First-principles data

## a-Se0.6As0.4, holes trapped by the film itself
HSE06 results
remark: this method missed its lab check; a learned potential made the glass
trap level σ over sites (vertical transition +2 → +1, energies from Ev): 0.39 eV
trap level σ over sites (vertical transition +1 → 0, energies from Ev): 0.36 eV